Simulation summary

Within r2SCAN meta-GGA, rhombohedral La₆RuPdPt₂ (R3, #146) is found to have a cell volume (hexagonal axes, Z = 3) of 921.0 Å³.